Computed values

Within r2SCAN+rVV10, NaGeB3 in Cmcm, #63 is found to have a volume of the conventional unit cell (40 atoms) of 494.8 Å³.

Al4Se4BrClI2 in P1 was studied in HSE06+D3, where its volume of the conventional unit cell (12 atoms) equals 384.1 Å³.

Sb2S2Se in R-3m, #166 was studied in r2SCAN+D3(BJ), where its volume of the conventional unit cell (hexagonal axes, 15 atoms) equals 377.9 Å³ and its volume per atom equals 25.20 Å³.

Pb2ZrTiO6 in Pmm2, #25 was studied in PBEsol, where its volume of the conventional unit cell (10 atoms) equals 135.8 Å³.

CsLiWO4 in I-4, #82 was studied in r2SCAN, where its volume of the conventional unit cell equals 288.7 Å³, its number of atoms in the cell equals 14 and its volume per atom equals 20.62 Å³.

Within r2SCAN+U, Mn3Pd2F10 in Pnnm, #58 is found to have a volume of the conventional unit cell (Z = 2) of 404.4 Å³.

Within PBE, rock-salt ZrN in Fm-3m (remark: doubtful) is found to have a volume of the conventional unit cell (Z = 4) of 97.11 Å³.

Ti2BN in Cmcm, #63 was studied in r2SCAN, where its volume of the conventional unit cell equals 161.4 Å³, its number of formula units Z equals 4 and its volume per atom equals 10.09 Å³.

Na2AgAuTe2 in P-6m2 was studied in HSE06, where its volume of the conventional unit cell (Z = 1) equals 161.8 Å³.

Within HISS+SOC, Si3Al5 in Cmmm, #65 is found to have a volume of the conventional unit cell (16 atoms) of 243.4 Å³ and a volume per atom of 15.21 Å³.

Within r2SCAN, Ca2Au3Bi in P6/mmm, #191 is found to have a volume of the conventional unit cell of 289.2 Å³ and a number of atoms in the cell of 12.

Within r2SCAN+rVV10, TlSn2IrS6 in R-3, #148 is found to have a volume of the conventional unit cell (hexagonal axes, 30 atoms) of 774.0 Å³.

Within revTPSS, RuRhAl2 in P4/mmm, #123 is found to have a volume of the conventional unit cell of 52.69 Å³ and a number of atoms in the cell of 4.

Within r2SCAN, Mg2Zn2S3Te in Amm2 is found to have a volume of the conventional unit cell of 373.1 Å³ and a number of atoms in the cell of 16.

SiGe7 in P-43m, #215 was studied in GFN1-xTB (tight binding), where its volume of the conventional unit cell equals 192.2 Å³, its number of atoms in the cell equals 8 and its volume per atom equals 24.02 Å³.

Within PET-MAD-S 1.6 (machine-learned potential), Pb3Sn2S5 in Immm is found to have a volume of the conventional unit cell of 520.0 Å³, a number of formula units Z of 2 and a volume per atom of 26.00 Å³.